Computed values

## LuAgCd3Se5 (P3m1), temperature: 300, bands: hse06, carriers: electrons, doping: 19
strained cells' levels (r2SCAN, without spin-orbit coupling) results
conduction-band deformation potential: 4.2 eV

## Be2GeO4 (I-42d, #122), temperature: 300, bands: hse06, carriers: electrons, doping: 19
strained cells' levels (r2SCAN, without spin-orbit coupling) results
conduction-band deformation potential: 5.2 eV